Simulation summary

Mg<sub>6</sub>CaSr<sub>5</sub> (Immm, #71) by r2SCAN meta-GGA => wavelength (dip in reflectance) 700 nm, reflectance (dip in reflectance) 52 %
Sn<sub>3</sub>AsTe<sub>2</sub> (P-1, #2) by SOGGA => density of states within about 0.4 eV of the Fermi level 0.446 states/eV per atom